Computed values

crystal	symmetry	case	theory	remark	result	observed
Ge(001)/NiGe(212) heterointerface with S atoms occupying Ge sites	-	1.55·10¹⁴ at./cm²	DFT-r2SCAN	a nearly equal site gives another shift; the contact is strongly strained; an idealized interface; this method failed its lab check	energy at the Ge site in bulk NiGe relative to the main interface site 0.43 eV	-
NiSrTe3Y	No. 12	-	r2SCAN+rVV10	-	first-neighbor distance r(Ni–Te) 2.59 Å; first-neighbor distance r(Y–Te) 3.01 Å; first-neighbor distance r(Sr–Te) 3.32 Å	-
In0.125Al0.875As/In0.375Ga0.625P on GaAs(001)	-	-	HSE06 + SOC	-	CBO (In0.375Ga0.625P − In0.125Al0.875As) 0.060 eV; VBO (In0.125Al0.875As − In0.375Ga0.625P) 0.022 eV; computed band gap of In0.125Al0.875As 1.869 eV; computed band gap of In0.375Ga0.625P 1.951 eV	-
AlAu4ScZn2	No. 166	-	DFT-r2SCAN	-	lightness in the CIE L*a*b* color space 85; CIELAB red-green coordinate a* 0.00; CIELAB b* 2; colour coordinate C* (CIELAB) 2	-
Ga3InN4	No. 31	-	r2SCAN with independent particles and G0W0's gap, at 589 nm	-	refractive-index anisotropy Δn at 589 nm (when below the direct energy gap) 0.029; index of refraction at λ = 589 nm (if hν is below the direct bandgap) 2.41	-
CoSiTi(001) surface	No. 62	top layer Co, then Si	DFT-r2SCAN	-	change in distance of the outermost Co atoms from the slab midplane on relaxation -0.09 Å	-
Br3CuZn	No. 12	-	r2SCAN+rVV10 shifted to the HSE06 gap	-	n at 589 nm along the indicatrix axis 32° from the crystallographic c axis 1.95; 589 nm refractive index along an indicatrix axis inclined at 38° to a 2.01; refractive index at 589 nm for light polarized along b 2.02	-
Ag3AlLa6	No. 11	-	DFT-r2SCAN	-	per-atom electron population of the occupied Al(3p) states 2.1; band center ε_3p − E_F of occupied Al states -1.28 eV	-
CrAs	P63/mmc	-	DFT-r2SCAN	-	largest atomic magnetic moment 2.84 Bohr magnetons; magnetisation μ_0M 0.00 T; magnitude of the spin polarization at the Fermi level 0.00 %; E(lowest non-FM order) − E(FM) -26 meV per magnetic atom	CrAs (MnP type): ordered moment = 1.7 μB (for Cr, double-helix order); CrAs (zincblende, F-43m): saturation magnetisation = 0.704 T
BaBr2N2	No. 164	-	r2SCAN+rVV10 shifted to the HSE06 gap	-	static index of refraction (electronic only) 1.65; high-frequency dielectric constant ε_∞ 2.72; refractive index at 589 nm 1.68; long-wavelength Δn 0.007; birefringence at a wavelength of 589 nm 0.004; V_d 34	-
AlAu5Bi	No. 123	-	DFT-r2SCAN	-	per-atom electron population of the occupied Au(5d) states 9.7; band center ε_5d − E_F of occupied Au states -4.84 eV; per-atom electron population of the occupied Al(3p) states 2.4; band center ε_3p − E_F of occupied Al states -4.73 eV; per-atom electron population of the occupied Bi(6s) states 1.9; band center ε_6s − E_F of occupied Bi states -11.05 eV	-
O6PdSc3	No. 148	-	DFT-r2SCAN	-	electron density-of-states effective mass 18 mₑ; effective density of states in the conduction band at 300 K 1.9e+21 cm⁻³; energy difference from the first conduction band to the next with the same spin 0.00 eV; effective mass of holes 22 mₑ; density of states effective mass of holes 17 mₑ; valence band effective density of states N_v at 300 K 1.7e+21 cm⁻³	-
TaNi2Te2	Pnma	sheet, 2 layers	r2SCAN+rVV10	-	cleaving energy 0.38 J/m^2	-
Sc2SeS2	Immm	at 600 K	DFT-r2SCAN	-	cubic anharmonic force as a percentage of the harmonic force at classical thermal displacements 25; percentage contribution of four-phonon processes to the scattering of heat-carrying phonons 21; coherence contribution to lattice thermal conductivity in percent 5	-
C5Ca2Ni3Sr2	No. 12	-	DFT-r2SCAN	-	interband contribution to ε_2 at 3 eV 7.1; interband contribution to ε_2 at 5 eV 3.7	-
NH4Y(C2O4)(SO4)·H2O	No. 14	-	r2SCAN+rVV10	-	principal component of the electric field gradient at the nitrogen site -0.73 ×10²¹ V/m²; electric field gradient asymmetry η at the nitrogen nucleus 0.48; N quadrupolar coupling constant C_Q (absolute value) 0.361 MHz; N NQR frequency ν_NQR (highest line) 0.314 MHz; principal component of the electric field gradient at the yttrium site 3.64 ×10²¹ V/m²; electric field gradient asymmetry η at the yttrium nucleus 0.73	-
omega-phase Ti	-	absolute temperature 300 K	DFT-r2SCAN	-	median group velocity v_g of the heat carriers in the most thermally resistive direction 2.2 km/s; τ_median of heat carriers along the axis of smallest κ 7.7 ps	-
AuLaY4	No. 123	-	DFT-r2SCAN	-	DOS within ~0.2 eV of E_F 1.545 states/eV per atom; free-carrier plasma energy averaged over all directions 3.469 eV; in-plane Drude plasma frequency 3.584 eV; bare c-axis plasma frequency ω_p,c 3.228 eV; ⟨ρλ⟩ (orientational average) 13.89 10⁻¹⁶ Ω m²; (ρλ)_ab 13.62 10⁻¹⁶ Ω m²	-
Fe3Al	Fm-3m	+2% biaxial strain in the (001) plane	SevenNet-0 (machine-learned potential)	without LO-TO splitting	ω_max(Γ) 333 cm^-1	-
PdAu4Ag4	I4/mmm	(110) surface, 12.2 Å film	DFT-r2SCAN	-	surface formation energy 1.08 J/m^2	-
Ba2Cu2Zn15	R-3m	-	DFT-r2SCAN	-	atomic volume 17.2 Å3/atom	-
O5PbZnZr	No. 2	-	SevenNet-0 (machine-learned potential)	-	G_Hill 44.17 GPa; Young's modulus (Voigt–Reuss–Hill average) 118.8 GPa; Poisson's ratio (Hill) 0.345; speed of sound (longitudinal, polycrystalline) 5.212 km/s; S-wave velocity of the polycrystalline material 2.537 km/s; Debye temperature Θ_D from the average sound velocity 357.1 K	-
BaCa2CdCl8	No. 10	-	r2SCAN+rVV10	-	energy above the convex hull 67 meV/atom; cohesive energy (E_coh) 3.99 eV per atom; density 2.96 g/cm^3	-
Co2Fe2NiPt(10-10) surface	No. 164	10.5 Å thin film	DFT-r2SCAN	doubtful: it includes the strain energy of another functional's geometry	surface formation energy 2.23 J/m^2	-